First-principles data

Al2Au8Y (C2/m, No. 12) was studied in DFT-r2SCAN, where its real dielectric function ε_1(633 nm) equals -11 and its Im(ε) at 633 nm equals 21. Within DFT-r2SCAN, ZnIrMgSi (P-3m1, No. 164) is found to have a real dielectric function ε_1(633 nm) of 3.5 and an Im(ε) at 633 nm of 10. Within DFT-r2SCAN, InAg4Sc2 (R-3m, No. 166) is found to have a real dielectric function ε_1(633 nm) of -0.59 and an Im(ε) at 633 nm of 16. Pd4HfScSi2 (Amm2, No. 38) was studied in DFT-r2SCAN, where its real dielectric function ε_1(633 nm) equals 3.4 and its Im(ε) at 633 nm equals 19. SrZn4Ga3 (P4/mmm) was studied in DFT-r2SCAN, where its real dielectric function ε_1(633 nm) equals -0.29 and its Im(ε) at 633 nm equals 15. Within r²SCAN+rVV10, Sn2LiSbTe4 (P2/m, No. 10) is found to have a real dielectric function ε_1(633 nm) of -10 and an Im(ε) at 633 nm of 27. Mo6WV5 (Immm, No. 71) was studied in DFT-r2SCAN, where its real dielectric function ε_1(633 nm) equals -1.3 and its Im(ε) at 633 nm equals 27. IrNbTa2 (Ama2, No. 40) was studied in DFT-r2SCAN, where its real dielectric function ε_1(633 nm) equals 3.1 and its Im(ε) at 633 nm equals 39.